Formula, Space group, Theory, Result
monoclinic AgScS2, "C2/m, #12", r2SCAN shifted to the HSE06 gap, zero-frequency electronic refractive index 2.61; optical dielectric constant 6.84; n at 589 nm 2.86; static electronic birefringence 0.165; 589 nm birefringence 0.219; optical absorption edge at 1 μm⁻¹ (direct transitions only) 2.87 eV
monoclinic K2CeI4Cl2, "C2/m, #12", r2SCAN+rVV10 shifted to the HSE06 gap, zero-frequency electronic refractive index 2.01; optical dielectric constant 4.05; n at 589 nm 2.34; static electronic birefringence 0.173; 589 nm birefringence 0.468; optical absorption edge at 1 μm⁻¹ (direct transitions only) 2.11 eV
skutterudite Co2Ge3S3, -, r2SCAN shifted to the HSE06 gap, zero-frequency electronic refractive index 3.74; optical dielectric constant 14.0; n at 589 nm 4.67; static electronic birefringence 0.017; 589 nm birefringence 0.074; optical absorption edge at 1 μm⁻¹ (direct transitions only) 1.46 eV
cubic Rb2BiNpO6, "Fm-3m, #225", r2SCAN shifted to the HSE06 gap + spin-orbit coupling, zero-frequency electronic refractive index 2.35; optical dielectric constant 5.54; n at 589 nm 2.56; optical absorption edge at 1 μm⁻¹ (direct transitions only) 2.69 eV; calculated energy difference ΔE (absorption onset minus band gap) 0.57 eV; optical absorption edge at 10 μm⁻¹ (direct transitions only) 2.98 eV
YAlCO, P63mc, r2SCAN shifted to the HSE06 gap, zero-frequency electronic refractive index 2.51; optical dielectric constant 6.30; n at 589 nm 2.68; static electronic birefringence 0.209; 589 nm birefringence 0.283; optical absorption edge at 1 μm⁻¹ (direct transitions only) 3.13 eV
orthorhombic AgMgCo2F8, "Amm2, #38", r2SCAN+U shifted to the HSE06 gap, zero-frequency electronic refractive index 2.28; optical dielectric constant 5.18; n at 589 nm 1.29; static electronic birefringence 1.281; 589 nm birefringence 0.577; optical absorption edge at 1 μm⁻¹ (direct transitions only) 0.88 eV
ThNAt, P4/nmm, r2SCAN shifted to the HSE06 gap + spin-orbit coupling, zero-frequency electronic refractive index 2.51; optical dielectric constant 6.30; n at 589 nm 2.66; static electronic birefringence 0.142; 589 nm birefringence 0.176; Abbe number V_d 13
LiBaLuO3, Cmcm, r2SCAN shifted to the HSE06 gap, zero-frequency electronic refractive index 1.91; optical dielectric constant 3.64; n at 589 nm 1.94; static electronic birefringence 0.040; 589 nm birefringence 0.044; Abbe number V_d 44